{"compound": "CuHf2Ni4", "space_group": "C2/m, monoclinic", "method": "r²SCAN, with independent particles", "imaginary part of the film's refractive index at 365 nm": 2.82, "refractive index n of the film at 365 nm": 3.01}
{"compound": "B6Ni3Sc2", "space_group": "Cmmm, orthorhombic", "method": "r²SCAN, with independent particles", "imaginary part of the film's refractive index at 365 nm": 2.28, "refractive index n of the film at 365 nm": 2.23}
{"compound": "CuEr5S4", "space_group": "I4/m, tetragonal", "method": "r²SCAN+rVV10, with independent particles", "imaginary part of the film's refractive index at 365 nm": 1.31, "refractive index n of the film at 365 nm": 1.97}